Simulation summary

* Zr7TiNb8O24N8 in P1: DFT-HSE06 (remark: without LO-TO splitting) maximum zone-center phonon frequency (no LO-TO splitting) 833 cm⁻¹